First-principles data

- orthorhombic ZrSi(111)/grossite CaAl4O7(110) junction: r2SCAN+rVV10 (remark: this method failed a lab check: work of separation) work of interfacial separation 1.66 J m-2
- rhombohedral CaMgC2O6(21-34)/orthorhombic InS(010) junction: r2SCAN+rVV10 work of interfacial separation 0.681 J m-2, shortest distance across the interface 2.17 Å, interface dipole potential -0.322 eV
- Fm-3m Fe3Al(111) on P-3m1 PtS2(0001): r2SCAN+rVV10 (remark: this method failed a lab check: work of separation) work of interfacial separation 1.97 J m-2
- tetragonal In2S3(001)/cubic MgS(100) junction: r2SCAN+rVV10 work of interfacial separation 0.86 J m-2, shortest distance across the interface 2.58 Å, interface dipole potential 0.57 eV
- trigonal CuScS2(11-20)/cubic TiPtSn(100) junction: r2SCAN+rVV10 work of interfacial separation 1.96 J m-2, shortest distance across the interface 2.48 Å, interface dipole potential -0.116 eV
- Fm-3m LaSe(100) on P63/mmc Ru(10-10): r2SCAN+rVV10 work of interfacial separation 3.03 J m-2, shortest distance across the interface 2.52 Å, contact potential difference -2.57 eV
- tetragonal CuAlS2(110)/orthorhombic GeSe(001) junction: r2SCAN+rVV10 work of interfacial separation 0.43 J m-2, shortest distance across the interface 2.42 Å, interface dipole potential 0.91 eV
- orthorhombic AlGaN2(100) [wurtzite (11-20)]/cubic ZnSe(110) junction: r2SCAN+rVV10 work of interfacial separation 0.838 J m-2, shortest distance across the interface 2.01 Å, interface dipole potential -0.192 eV
- Pnma NdGaO3(100) on Fm-3m Xe(110): r2SCAN+rVV10 work of interfacial separation 0.19 J m-2, shortest distance across the interface 3.43 Å, interface dipole potential 0.45 eV
- C-terminated W2C(110)/Zn(0001) interface: r2SCAN+rVV10 work of separation (WoS) 1.84 J m-2, min(W_sep, 2γ_metal) 1.15 J m-2, contact angle θ 0 °, interlayer distance at the interface 2.01 Å
- InSe(0001) [P-6m2]/cubic CaS(100) junction: r2SCAN+rVV10 work of interfacial separation 0.27 J m-2, shortest distance across the interface 3.44 Å, interface dipole potential 0.18 eV
- W2C(111)/TiN(001) interface: r2SCAN+rVV10 work of separation (WoS) 2.85 J m-2, min(W_sep, 2γ_metal) 2.85 J m-2, contact angle θ 53 °, interlayer distance at the interface 1.75 Å
- cubic KBr(100)/orthorhombic KAs(001) junction: r2SCAN+rVV10 work of interfacial separation 0.285 J m-2, shortest distance across the interface 3.10 Å, interface dipole potential 0.346 eV
- P-3m1 Ta2C(0001) on I4/mmm WSi2(001): r2SCAN+rVV10 work of interfacial separation 4.96 J m-2, shortest distance across the interface 2.40 Å, contact potential difference 0.43 eV
- Hf-terminated SrHfO3(010)/Rh(001) interface: r2SCAN+rVV10 (remark: this method failed a lab check: a work of adhesion's change between two substrates) work of separation (WoS) 1.76 J m-2, min(W_sep, 2γ_metal) 1.76 J m-2, contact angle θ 115 °
- cubic Laves phase MgCu2(111)/tetragonal BaSe3(100) junction: r2SCAN+rVV10 (remark: this method failed a lab check: work of separation) work of interfacial separation 2.24 J m-2
- P21/m Ir4Si5(001) on Pm-3n Nb3Sn(100): r2SCAN+rVV10 work of interfacial separation 3.77 J m-2, shortest distance across the interface 2.48 Å, contact potential difference 0.869 eV
- 413 MAX phase AlTi4N3(0001)/cubic BaZrO3(100) junction: r2SCAN+rVV10 (remark: this method failed a lab check: work of separation) work of interfacial separation 1.90 J m-2
- cubic TiNiSn(100)/tetragonal BaWO4(001) junction: r2SCAN+rVV10 work of interfacial separation 1.33 J m-2, shortest distance across the interface 1.99 Å, interface dipole potential 0.740 eV
- orthorhombic MoO3(100)/orthorhombic InSbS3(001) junction: r2SCAN+rVV10 work of interfacial separation 0.19 J m-2, shortest distance across the interface 3.06 Å, interface dipole potential 0.64 eV
- tetragonal V3B2(100)/tetragonal InGaSb2(100) [zincblende (110)] junction: r2SCAN+rVV10 (remark: this method failed a lab check: work of separation) work of interfacial separation 2.38 J m-2
- cubic Tl2PtCl6(100)/monoclinic Ag2SiS3(001) junction: r2SCAN+rVV10 work of interfacial separation 0.42 J m-2, shortest distance across the interface 2.74 Å, interface dipole potential -0.50 eV
- orthorhombic Sr2SnS4(100)/orthorhombic YAlO3(100) junction: r2SCAN+rVV10 work of interfacial separation 0.785 J m-2, shortest distance across the interface 2.42 Å, interface dipole potential -0.625 eV
- Fm-3m LiCl(100) on I4mm Pb2ZrTiO6(110) [perovskite (100)]: r2SCAN+rVV10 work of interfacial separation 0.603 J m-2, shortest distance across the interface 1.93 Å, interface dipole potential -0.0333 eV
- cubic SnTe(111)/rhombohedral GeSb2Te4(0001) junction: r2SCAN+rVV10 work of interfacial separation 0.45 J m-2, shortest distance across the interface 3.27 Å
- monoclinic Pt3Si(110)/hexagonal CaIn2P2(0001) junction: r2SCAN+rVV10 (remark: this method failed a lab check: work of separation) work of interfacial separation 2.64 J m-2
- SrSnO3(001)/Fe(110) interface: r2SCAN+rVV10 (remark: the interface didn't stay intact; this method failed a lab check: a work of adhesion's change between two substrates) work of separation (WoS) 2.66 J m-2, min(W_sep, 2γ_metal) 2.66 J m-2, contact angle θ 94 °
- tetragonal zirconia-type ZrO2(001)/Ir(111) interface: r2SCAN+rVV10 (remark: this method failed a lab check: a work of adhesion's change between two substrates) work of separation (WoS) 1.35 J m-2, min(W_sep, 2γ_metal) 1.35 J m-2, contact angle θ 122 °
- body-centered cubic W(110)/tetragonal BaHfN2(001) junction: r2SCAN+rVV10 (remark: this method failed a lab check: work of separation) work of interfacial separation 0.859 J m-2
- Fm-3m Pd(110) on Pcca BiGaO3(001), fit 2: r2SCAN+rVV10 (remark: this method failed a lab check: work of separation) work of interfacial separation 1.17 J m-2
- R-3m SnSb2Te4(0001) on Pm-3m RbCaF3(100): r2SCAN+rVV10 work of interfacial separation 0.224 J m-2, shortest distance across the interface 3.40 Å, interface dipole potential 0.154 eV
- P42/mnm TiO2(110) on Fmmm Cs2P3(111): r2SCAN+rVV10 work of interfacial separation 0.52 J m-2, shortest distance across the interface 2.97 Å, interface dipole potential 2.57 eV